Calculations on Ra₃SrCa₂Mo₂O₁₂ [#115] with r2SCAN yield an E_hull of 21 meV/atom, a cohesive energy E_c of 5.67 eV/atom, a ρ_calc of 6.82 g/cm3 and a formation enthalpy with spin-orbit coupling of -2.881 eV/atom.